Calculated properties

At the RPA@r²SCAN level, F6MoPb (P312) shows a ΔE (vs. R-3m phase) of 30.65 meV per atom.